Calculated properties

When Y$_{3}$Si$_{6}$N$_{11}$ (P4bm, no. 100) is calculated with r²SCAN, the unit-cell volume (Z = 2) is 475.1 Å³ and the volume per atom is 11.88 Å³.
We ran PET-OMat-S (machine-learned potential) on ScFe$_{6}$Ge$_{6}$ (P6/mmm, no. 191) and found that its unit-cell volume (Z = 1) is 179.2 Å³.
When HoCuPb (P6$_{3}$mc, no. 186) is calculated with MACE-MPA-0 (machine-learned potential), the unit-cell volume is 135.7 Å³ and the number of atoms in the cell is 6.
We ran PBEsol on HfAgZn (P$\bar{6}$m2, no. 187) and found that its unit-cell volume is 50.94 Å³ and its number of atoms in the cell is 3.
We ran r²SCAN+D3(BJ)-ATM on Ge$_{2}$CO$_{6}$ (C222, no. 21) and found that its unit-cell volume (18 atoms) is 232.9 Å³ and its volume per atom is 12.94 Å³.
We ran r²SCAN on VCo$_{2}$Pt (P4/mmm, no. 123) (remark: doubtful) and found that its unit-cell volume is 49.73 Å³ and its number of atoms in the cell is 4.
We ran r²SCAN on Fe$_{13}$Sn$_{2}$ (P$\bar{1}$, no. 2) and found that its unit-cell volume (15 atoms) is 193.0 Å³ and its volume per atom is 12.87 Å³.
When Pb7S6Se (R-3) is calculated with r²SCAN, the unit-cell volume (hexagonal axes) is 1136 Å³ and the number of formula units Z is 3.
We ran PET-OMAD-S (machine-learned potential) on Ca$_{3}$Y (P4/nmm, no. 129) and found that its unit-cell volume is 301.3 Å³ and its number of atoms in the cell is 8.
We ran r²SCAN on La2Zn2SiGe (C2221) and found that its unit-cell volume is 545.7 Å³ and its number of formula units Z is 4.
We ran HSE06 on LiGeS$_{2}$ (P$\bar{1}$, no. 2) and found that its unit-cell volume (24 atoms) is 518.9 Å³.
We ran SevenNet-l3i5+D3(BJ) (machine-learned potential) on ordered AlP$_{0.5}$As$_{0.5}$ (P$\bar{4}$m2, no. 115) and found that its unit-cell volume is 171.0 Å³ and its number of atoms in the cell is 8.
When CaZn3O4 (C2/m) is calculated with rigid-ion Morse (force field), the unit-cell volume (Z = 2) is 165.3 Å³.
When GaAl$_{4}$P$_{4}$As (I$\bar{4}$, no. 82) is calculated with PBEsol+D3(BJ), the unit-cell volume is 410.1 Å³ and the number of formula units Z is 2.
We ran r²SCAN+rVV10 on PuNi2Si2 (I4/mmm) and found that its unit-cell volume is 148.5 Å³, its number of formula units Z is 2 and its volume per atom is 14.85 Å³.
When Mg$_{2}$Cu$_{3}$Sb (R$\bar{3}$m, no. 166) is calculated with MACE-MPA-0 (machine-learned potential), the unit-cell volume (hexagonal axes) is 303.5 Å³, the number of atoms in the cell is 18 and the volume per atom is 16.86 Å³.
When Hf$_{5}$Te$_{4}$ (I4/m, no. 87) is calculated with r²SCAN, the unit-cell volume is 436.0 Å³ and the number of atoms in the cell is 18.
We ran r²SCAN on Sr$_{4}$InBi (P4mm, no. 99) and found that its unit-cell volume (6 atoms) is 246.3 Å³ and its volume per atom is 41.06 Å³.
When CuHgTlTe3 (Cm) is calculated with PET-OMAD-S (machine-learned potential), the unit-cell volume (12 atoms) is 383.8 Å³ and the volume per atom is 31.99 Å³.
We ran r²SCAN on CaMgZnAs2 (P3m1) and found that its unit-cell volume is 109.8 Å³, its number of atoms in the cell is 5 and its volume per atom is 21.96 Å³.
We ran r²SCAN+rVV10 on Na2SbAs4P (I-4) and found that its unit-cell volume (16 atoms) is 417.9 Å³.
When Li$_{2}$In$_{3}$SbO$_{8}$ (P4$_{3}$32, no. 212) is calculated with r²SCAN, the unit-cell volume is 714.6 Å³ and the number of formula units Z is 4.
When Fe$_{6}$Co$_{5}$Ni (P$\bar{3}$m1, no. 164) is calculated with EAM (force field), the unit-cell volume is 136.8 Å³ and the number of atoms in the cell is 12.
We ran PBEsol on NiCu (I4$_{1}$/amd, no. 141) and found that its unit-cell volume is 86.21 Å³ and its number of formula units Z is 4.